Calculations on Hf3SnO8 (P-1) with r2SCAN meta-GGA yield a ΔE<sub>f</sub> of -3.28 eV/atom.
With r2SCAN+rVV10 with HSE06 band edges, we obtain for Cmcm NiB(010) on Ibam Ba2ZnAs2(010) (remark: this method failed a lab check: a barrier's change between two metals on one substrate) an n-SBH of 0.57 eV and a p-SBH of 0.55 eV.
With HSE06 hybrid DFT, we obtain for LuMg<sub>3</sub> (Fm-3m) a volume per atom of 24.1 Å3/atom.
With r2SCAN+U, we obtain for FeGeB<sub>2</sub>O<sub>6</sub> (P-1) (T/K = 300) a third- to second-order force ratio F<sub>3</sub>/F<sub>2</sub> in percent at classical thermal displacements of 12, a percentage of the inverse lifetime of heat-carrying phonons due to four-phonon collisions of 4 and a 100 × κ<sub>C</sub>/(κ<sub>P</sub> + κ<sub>C</sub>) of 2.
With r2SCAN meta-GGA, we obtain for Ba8InAl2 (Immm) an occupation n_3p per Al atom of 3.5 and a centroid of the occupied Al 3p PDOS (E<sub>F</sub> = 0) of -0.77 eV.
Calculations on holes in the valence band of HfLa<sub>2</sub>O<sub>5</sub> (C2/c) with r2SCAN+SOC yield a maximum S²σ/τ at 300 K of 17 ×10¹⁰ W/(m K² s), a maximum S²σ/τ at 600 K of 23 ×10¹⁰ W/(m K² s) and a maximum S²σ/τ at 900 K of 25 ×10¹⁰ W/(m K² s).
With r2SCAN+rVV10, we obtain for Cu<sub>2</sub>GeTe<sub>3</sub> (Imm2) a stiffness matrix element C<sub>11</sub> of 92.1 GPa, a stiffness matrix element C<sub>12</sub> of 31.5 GPa, a stiffness matrix element C<sub>13</sub> of 53.3 GPa, a stiffness matrix element C<sub>22</sub> of 102 GPa, a stiffness matrix element C<sub>23</sub> of 42.8 GPa and a stiffness matrix element C<sub>33</sub> of 77.2 GPa.
With DFT (PBEsol), we obtain for GaFe<sub>2</sub>B<sub>2</sub> (Cmmm) a softest optical mode frequency at q = 0 (negative if unstable) of 144.3 cm⁻¹.
Calculations on holes in the valence band of orthorhombic CsH<sub>2</sub>AsO<sub>4</sub> with HSE06+SOC (remark: The holes are so heavy that they may hop rather than move in bands, which the calculation assumes) yield a S (300 K, doping 1e+18 cm⁻³) of 765 μV K⁻¹, a S (300 K, doping 1e+19 cm⁻³) of 566 μV K⁻¹, a S (300 K, doping 1e+20 cm⁻³) of 369 μV K⁻¹ and a S (300 K, doping 1e+21 cm⁻³) of 179 μV K⁻¹.
Calculations on ZnAg<sub>2</sub>SiSSe<sub>3</sub> (Cm) (ε<sub>biax</sub> = +2.4% in the (001) plane) with r2SCAN meta-GGA yield a theoretical direct gap E<sub>g</sub>,dir of 1.183 eV.
With r2SCAN meta-GGA, we obtain for In<sub>12</sub>MgLa<sub>3</sub> (P4/mmm) an occupation n_5d per La atom of 2.5, a centroid of the occupied La 5d PDOS (E<sub>F</sub> = 0) of -2.11 eV, an occupation n_4f per La atom of 0.1, a centroid of the occupied La 4f PDOS (E<sub>F</sub> = 0) of -1.16 eV, an occupation n_5s per In atom of 1.2 and a centroid of the occupied In 5s PDOS (E<sub>F</sub> = 0) of -5.12 eV.
With r2SCAN+U, we obtain for MnBaP<sub>2</sub>O<sub>7</sub> (P-1) a mean Bader atomic volume of barium of 23.7 Å^3, a mean Bader atomic volume of manganese of 11.1 Å^3, a mean Bader atomic volume of phosphorus of 2.8 Å^3 and a mean Bader atomic volume of oxygen of 15.1 Å^3.
Calculations on Hf<sub>3</sub>SrN<sub>4</sub> (P6<sub>3</sub>/mmc) with r2SCAN meta-GGA yield an absolute reflectance anisotropy between polarizations at 633 nm of 15 points, an imaginary part of the interband dielectric function averaged over 800–2500 nm of 14.4, a mean absorption cross section per unit volume of a small sphere in water at wavelengths from 700 to 1350 nm of 7.1 μm² per μm³ and a mean absorption cross section per unit volume of a small sphere in water at wavelengths from 400 to 700 nm of 38.5 μm² per μm³.
Calculations on holes in the valence band of PdAgO<sub>2</sub> (P2/m) with r2SCAN+SOC (remark: The undoped crystal's own electrons and holes change the coefficient by 10 μV/K or more up to 10¹⁸ per cm³ at 300 K, up to 10²⁰ at 600 K and up to 10²¹ at 900 K, and the second set's often at heavier doping and lower temperature too. Those values, of which some even have their sign reversed, hang on the gap, and on giving electrons and holes the same relaxation time. r2SCAN usually makes a gap too narrow. HSE06 gives these bands a gap of 1.23 eV) yield a S (900 K, doping 1e+18 cm⁻³) of -114 μV K⁻¹, a S (900 K, doping 1e+19 cm⁻³) of -102 μV K⁻¹, a S (900 K, doping 1e+20 cm⁻³) of 25 μV K⁻¹ and a S (900 K, doping 1e+21 cm⁻³) of 162 μV K⁻¹.
With r2SCAN+rVV10, we obtain for cubic In<sub>2</sub>O<sub>3</sub>(100) grown on monoclinic La<sub>2</sub>SiO<sub>5</sub>(100) a work of separation of 1.90 J/m², a minimum distance across the interface d<sub>min</sub> of 2.08 Å and a dipole-induced potential shift at the interface of 2.20 eV.
Calculations on LiBeF3 (C2/c) with r2SCAN meta-GGA yield an electron band mass of 0.73 m_e.
With HSE06 hybrid DFT, we obtain for Zn<sub>2</sub>EuSi<sub>2</sub>O<sub>7</sub> (Cmcm) a theoretical bandgap of 1.93 eV.
Calculations on SrMgCr2O8 (P-3m1) with r2SCAN meta-GGA yield a stiffness matrix element C<sub>11</sub> of 124 GPa, a stiffness matrix element C<sub>12</sub> of 61.5 GPa, a stiffness matrix element C<sub>13</sub> of 43.2 GPa, a stiffness matrix element C<sub>33</sub> of 92.5 GPa, a stiffness matrix element C<sub>44</sub> of 26.0 GPa and a stiffness matrix element C<sub>14</sub> of 13.9 GPa.
Calculations on ordered Ge<sub>0.5</sub>Si<sub>0.5</sub>C (R3m) (under 5 GPa) with r2SCAN+D3(BJ) yield a theoretical direct gap E<sub>g</sub>,dir of 2.313 eV.
Calculations on GaKCl<sub>4</sub> (Pnna) (T/K = 300) with r2SCAN+rVV10 yield a frequency ω at which the normalized cumulative κ<sub>L</sub> reaches 50% of 28 cm⁻¹ and a frequency ω at which the normalized cumulative κ<sub>L</sub> reaches 90% of 105 cm⁻¹.
With r2SCAN meta-GGA, we obtain for WTiN<sub>2</sub> (P-6m2) a mass density of 10.89 g/cm3, a cohesive energy of 6.71 eV/atom and an electronic DOS g(E<sub>F</sub>) of 0.145 per eV per atom.
Calculations on Cs2BaCdCl6 (Fm-3m) with HSE06 hybrid DFT yield a theoretical E<sub>g</sub> (direct) of 5.95 eV and a theoretical SOC-corrected band gap of 5.74 eV.
With r2SCAN with HSE06 band edges, we obtain for substitutional aluminum on the silicon site in MgCa<sub>2</sub>Li<sub>4</sub>Si<sub>2</sub>N<sub>6</sub> (C2/m) (remark: further charges may be stable) a FWHM at 300 K of the luminescence from electron capture by a centre of charge 0 of 0.59 eV.
Calculations on BaSi2O5 (C2/c) with r2SCAN meta-GGA yield a stiffness matrix element C<sub>46</sub> of -0.7 GPa.
With r2SCAN meta-GGA, we obtain for Pt<sub>4</sub>Ge<sub>5</sub> (P-4c2) a ΔE<sub>f</sub> of -0.27 eV/atom.
With r2SCAN+rVV10, we obtain for anti-ThCr2Si2-type La<sub>2</sub>BiO<sub>2</sub>(103) grown on cubic InSb(110) a minimum distance across the interface d<sub>min</sub> of 2.22 Å and a dipole-induced potential shift at the interface of -0.47 eV.
Calculations on pyrochlore Sn<sub>2</sub>La<sub>2</sub>O<sub>7</sub> with r2SCAN meta-GGA yield a mean polar LO phonon energy of 62 meV.
Calculations on SbO<sub>2</sub> (Pna2<sub>1</sub>) with r2SCAN meta-GGA yield an occupation n_5s per Sb atom of 1.1, an occupied Sb 5s band centre relative to the VBM of -6.86 eV, an occupation n_5p per Sb atom of 1.3, an occupied Sb 5p band centre relative to the VBM of -4.60 eV, an occupation n_2p per O atom of 5.1 and an occupied O 2p band centre relative to the VBM of -3.20 eV.
With HSE06 hybrid DFT, we obtain for Si on Hf's site in HfSiO4 (I41/amd) (remark: the host may rearrange around Si_Hf(+2)) a total spin moment for q = +2 of 2 Bohr magnetons.
Calculations on CdPb<sub>4</sub>S<sub>3</sub>Se<sub>2</sub> (I4mm) ((110) biaxial strain, ε<sub>∥</sub> = +2.25%, ε<sub>⊥</sub> = 0) with HSE06 hybrid DFT (remark: without LO-TO splitting) yield a maximum zone-center phonon frequency (no LO-TO splitting) of 231 cm⁻¹.
With r2SCAN+rVV10, we obtain for hexagonal VB<sub>2</sub>(10-11) grown on hexagonal BeO(10-10) (remark: this method failed a lab check: work of separation) a work of separation of 0.585 J/m².
With r2SCAN meta-GGA, we obtain for Cr32N3 (P2/m) a density of states at the Fermi level of 0.37 per eV per atom.